DFT results

r²SCAN run on AlZrRu2 (space group No. 225) finished: mean Bader effective charge QB of Ru = -1.60 e, mean Bader effective charge QB of Zr = 1.56 e, mean Bader effective charge QB of Al = 1.64 e